Calculated properties

According to r2SCAN meta-GGA, W$_{2}$Ta (space group Cmmm) has a volumetric mass density of 18.44 g/cc, a mean distance to the closest neighbouring atom of 2.761 Å, a lattice parameter along the a axis of 4.532 Å, a b-axis lattice constant of 13.60 Å, a c lattice constant of 3.207 Å and a mean W-site bond distance (CN = 8) of 2.772 Å.
According to HSE06 hybrid DFT, PtRh$_{2}$Sc (space group P4/mmm) has an E$_{f}$ of -0.95 eV atom⁻¹.